Simulation summary

With Ziman's formula (on r2SCAN's electron-phonon coupling, with PBEsol's spin-orbit correction), we obtain for rhombohedral Pd$_3$Se$_3$Te (R3m, rhombohedral) (spin-orbit: if heavy) a rise of the phonon-limited resistivity with temperature at 300 K in r2SCAN, with any correction for spin-orbit coupling of 0.351 % per K.